Simulation summary

Task: estimate the r²SCAN+rVV10 result for O₁₆ReVW₂Zr₂ in P1, No. 1.
Answer: total spin moment per formula unit 0.00 μB

Q: What does r²SCAN+rVV10 give for CsLuO2 in P63/mmc?
A: The total spin moment per formula unit is 0.00 μB.

Q: What does AM05 give for FeO₆Pb₂Ta in P4/mmm, No. 123 (remark: not the ground state)?
A: The total spin moment per formula unit is 3.72 μB.

Task: estimate the r²SCAN+U+rVV10 result for BiCuO₂ in P2/c, No. 13.
Answer: total spin moment per formula unit 0.00 μB

Q: What does rVV10 give for MoReTe4 in P-6m2 (remark: another spin order may be lower)?
A: The total spin moment per formula unit is 0.51 μB.

Q: What does DFT-LDA give for F₆NiTa in I4/mmm, No. 139 (remark: another spin order may be lower)?
A: The total spin moment per formula unit is 1.06 μB.

Task: estimate the r²SCAN+U+rVV10 result for I₈Mn₂PbRb in P3̄, No. 147.
Answer: total spin moment per formula unit 9.0 μB

Q: What does r2SCAN meta-GGA give for NaMgN in Pnma?
A: The total spin moment per formula unit is 0.00 μB.

Q: What does r²SCAN+U give for CuFe₂La₄O₁₂ in P1̄, No. 2?
A: The total spin moment per formula unit is 7.00 μB.

Task: estimate the DFT (PBEsol) result for HgMn₄Pb in P6̄m2, No. 187 (remark: not the ground state; doubtful).
Answer: total spin moment per formula unit 13.56 μB

Task: estimate the r2SCAN meta-GGA result for NbNi₄ in Imma, No. 74.
Answer: total spin moment per formula unit 0.00 μB

Task: estimate the r²SCAN+U result for K2MoO2(PO4) in Fmm2.
Answer: total spin moment per formula unit 0.00 μB

Task: estimate the DFT (PBE) result for CMnNb in I4̄m2, No. 119 (remark: another spin order may be lower).
Answer: total spin moment per formula unit 2.13 μB

Q: What does r2SCAN meta-GGA give for LiIr3 in P63/mmc?
A: The total spin moment per formula unit is 1.21 μB.

Q: What does r2SCAN meta-GGA give for Os2Si3 in P-4c2?
A: The total spin moment per formula unit is 0.00 μB.

Q: What does HSEsol give for hausmannite (Mn₃O₄) (remark: in its own antiferromagnetic order)?
A: The total spin moment per formula unit is 0.00 μB.

Q: What does r2SCAN meta-GGA give for MgN₄Nb₂ in Fd3̄m, No. 227?
A: The total spin moment per formula unit is 0.00 μB.

Q: What does r²SCAN+rVV10 give for AsHgP in R3, No. 146?
A: The total spin moment per formula unit is 0.00 μB.

Task: estimate the DFT (PBE) result for AlLi₉ in R3̄m, No. 166.
Answer: total spin moment per formula unit 0.00 μB

Task: estimate the r²SCAN+U result for CuNa₂O₁₂P₄ in C2/c, No. 15.
Answer: total spin moment per formula unit 1.00 μB

Q: What does r²SCAN+D4 give for Li₂(NH₃)CN₂ in P1, No. 1?
A: The total spin moment per formula unit is 0.00 μB.

Task: estimate the HSE06 hybrid DFT result for LuMn₂O₆ in P3̄1m, No. 162 (remark: another spin order may be lower).
Answer: total spin moment per formula unit 5.00 μB

Q: What does r²SCANh give for Ca₃LiN₄Nb in P1̄, No. 2?
A: The total spin moment per formula unit is 0.00 μB.

Task: estimate the HLE16 result for MgMnO₆PbZn in R3, No. 146 (remark: another spin order may be lower).
Answer: total spin moment per formula unit 3.0 μB